Calculated properties

Cu2 Fe1 I4 (No. 121) by HSE06 hybrid DFT -> formation energy from the elements -0.49 eV/atom
Cu3 Ni1 Pt2 (No. 156) by DFT-LDA (remark: doubtful: it includes the strain energy of another functional's geometry) -> formation energy from the elements 0.02 eV/atom
C1 O2 Si2 (No. 160) by r²SCAN+rVV10 -> formation energy from the elements -1.54 eV/atom
Ge1 Ir1 O4 (No. 65) by r2SCAN meta-GGA -> formation energy from the elements -1.28 eV/atom
Li₂La₃CmSb₂O₁₂ (No. 1) by r2SCAN meta-GGA -> formation energy from the elements -2.83 eV/atom
Al1 Co6 Ge5 (No. 65) by r²SCAN+rVV10 (remark: doubtful: it includes the strain energy of another functional's geometry) -> formation energy from the elements -0.06 eV/atom
CsYHf2Te6 (Cmc21) by r²SCAN+rVV10 -> formation energy from the elements -1.23 eV/atom
SrAuGa3 (I4mm) by DFT-LDA -> formation energy from the elements -0.58 eV/atom
Co1 Cr1 Fe14 (No. 65) by r2SCAN meta-GGA -> formation energy from the elements -0.01 eV/atom
C₂H₁₂B₂N₂ (No. 14) by r²SCAN+D4+SOC -> formation energy from the elements -0.26 eV/atom
CeRu2Si2 (I4/mmm) by optB88-vdW -> formation energy from the elements -0.81 eV/atom
YBiAl2O6 (P21/m) by r2SCAN meta-GGA -> formation energy from the elements -2.93 eV/atom
Au2 Cu1 Pb1 S4 (No. 121) by DFT (PBEsol) -> formation energy from the elements -0.07 eV/atom
AgTiPS5 (P-1) by r²SCAN+rVV10 -> formation energy from the elements -0.72 eV/atom
Al1 Sb2 Y6 (No. 189) by r²SCAN+rVV10 -> formation energy from the elements -0.79 eV/atom
C2 Ni1 Y1 (No. 38) by HSEsol -> formation energy from the elements -0.45 eV/atom
L12 TaRh₃ by r2SCAN meta-GGA -> formation energy from the elements -0.65 eV/atom
F11 Hf2 Pr1 (No. 72) by r2SCAN meta-GGA -> formation energy from the elements -4.21 eV/atom
Sr(ClO₄)₂·9H₂O (No. 63) by r²SCAN+rVV10 -> formation energy from the elements -1.00 eV/atom
CuMgInTe3 (Cm) by r²SCAN+rVV10 -> formation energy from the elements -0.54 eV/atom
Cd4 Mn1 Te5 (No. 82) by r²SCAN+rVV10 -> formation energy from the elements -0.52 eV/atom
Ga1 Nb2 Pd1 (No. 123) by r2SCAN meta-GGA -> formation energy from the elements -0.35 eV/atom
Al3 Pd1 Si2 Y3 (No. 189) by r2SCAN meta-GGA -> formation energy from the elements -0.85 eV/atom
Y4Fe3Al16 (P4/mmm) by r2SCAN meta-GGA -> formation energy from the elements -0.38 eV/atom